Q: What does r2SCAN meta-GGA give for cubic WNaO₃?
A: The difference in %R between polarizations (λ = 555 nm) is 0 points.